Simulation summary

Calculations on CsHg₂Cl₅ (space group P2₁/m) with r2SCAN+rVV10 yield a conventional cell volume of 463.8 Å³ and a number of atoms in the cell of 16.
With BEEF-vdW, we obtain for MgCd₃B₈ (space group P6/mmm) a cell volume of 130.5 Å³ and a number of formula units Z of 1.
Calculations on Ga3As3Te4Se2 (space group P-1) with GGA-PBEsol yield a unit cell volume (12 atoms) of 286.9 Å³.
Calculations on Ga₅P₃As₂ (space group C2) with PET-MAD-S 1.6 (machine-learned potential) yield a cell volume of 424.4 Å³, a number of formula units Z of 2 and a volume per atom of 21.22 Å³.
Calculations on TlIn₂CrCl₆ (space group P2₁/c) with r2SCAN+U+rVV10 yield a unit-cell volume of 534.4 Å³ and a number of atoms in the cell of 20.
With DFT-LDA, we obtain for Cs₂KAsF₆ (space group Fm-3m) a conventional cell volume (40 atoms) of 725.2 Å³.
Calculations on Ba₂SnTiO₆ (space group Fm-3m) with r²SCAN yield a unit cell volume of 536.2 Å³, a number of formula units Z of 4 and a volume per atom of 13.40 Å³.
Calculations on Ag2SeP (space group R-3m) with PBE+D3 yield a cell volume (hexagonal axes, Z = 3) of 225.5 Å³.
Calculations on CsHf₂V₃O₁₂ (space group P2₁3) with r²SCAN yield a cell volume V of 1242 Å³ and a number of atoms in the cell of 72.
Calculations on HfFe₆Ge₆ (space group P6/mmm) with GGA-PBEsol yield a conventional cell volume of 169.8 Å³, a number of formula units Z of 1 and a volume per atom of 13.06 Å³.
With r²SCAN, we obtain for sodium yttrium carbonate (NaY(CO₃)₂) (space group P222) a volume of the unit cell (20 atoms) of 328.6 Å³.
With MACE-MPA-0 (machine-learned potential), we obtain for V₃Al (space group P6₃/mmc) a volume of the conventional unit cell of 112.3 Å³ and a number of atoms in the cell of 8.